Q: What does r2SCAN give for intermetallic Mg5Au3Sn [P63/mcm]?
A: The imaginary part of the dielectric constant due to interband transitions at 3 eV is 6.7 and the imaginary part of the dielectric constant due to interband transitions at 5 eV is 3.1.

Task: estimate the r2SCAN + spin-orbit coupling result for electrons in α-TeO2 [P41212].
Answer: S (900 K, doping 1e+18 cm⁻³) -776 μV/K, S (900 K, doping 1e+19 cm⁻³) -578 μV/K, S (900 K, doping 1e+20 cm⁻³) -380 μV/K and S (900 K, doping 1e+21 cm⁻³) -184 μV/K